Computed values

K2Zn6O7 (P42/mnm) was studied in MACE-MPA-0 (machine-learned potential), where its unit cell volume equals 413.6 Å³ and its number of atoms in the cell equals 30.
cubic potassium silver platinum fluoride (KAgPtF6) (F-43m, cubic) was studied in r2SCAN, where its unit cell volume (36 atoms) equals 519.5 Å³.
cubic potassium palladium hydride (K2PdH6) (Fm-3m, cubic) was studied in r2SCAN+D3(BJ)-ATM, where its unit cell volume (36 atoms) equals 522.8 Å³.
Within r2SCAN, orthorhombic Cd3HgSe2S2 (Amm2, orthorhombic) is found to have a unit cell volume (16 atoms) of 437.1 Å³.
Within PBE+U, Cs2TlFeF6 (Fm-3m) is found to have a unit cell volume (Z = 4) of 824.4 Å³.
tetragonal Mo-Cr-Pt compound MoCrPt6 (P4/mmm, tetragonal) was studied in r2SCAN, where its unit cell volume (8 atoms) equals 121.2 Å³ and its volume per atom equals 15.15 Å³.
Within HSE06, cubic YSn3 is found to have a unit cell volume of 103.3 Å³ and a number of formula units Z of 1.
Within HSE06, TlAuS2 (Cmcm) is found to have a unit cell volume of 494.1 Å³ and a number of formula units Z of 4.